Formula	Symmetry	Theory	Calculated excess of the least direct gap over the band gap by DD-RSH-CAM [eV]
potassium vanadium chloride (KVCl6)	I-4	DD-RSH-CAM	0.02
SrB4S7	Pmn21	DD-RSH-CAM with spin-orbit coupling	0.00
K2O (dipotassium oxide)	P6_3/mmc	DD-RSH-CAM	0.00
magnesium mercury oxide (MgHgO2)	R-3m	DD-RSH-CAM with spin-orbit coupling	0.52
chalcopyrite As2BeSn	I-42d	DD-RSH-CAM with spin-orbit coupling	0.17
Al4As4CdSe	R3m	DD-RSH-CAM with spin-orbit coupling	0.21
MgCdSeS	P3m1	DD-RSH-CAM with spin-orbit coupling	0.00
scandium zirconium oxide (Sc2Zr5O13)	R3	DD-RSH-CAM with spin-orbit coupling	0.11
GeInNaSe4	P2_1/c	DD-RSH-CAM with spin-orbit coupling	0.00
BiCl3Lu2O3	P2_1/m	DD-RSH-CAM with spin-orbit coupling	0.01
GeS3Si	P2_1/c	DD-RSH-CAM with spin-orbit coupling	0.00
GeO6Ti2	I4_1/amd	DD-RSH-CAM with spin-orbit coupling	0.30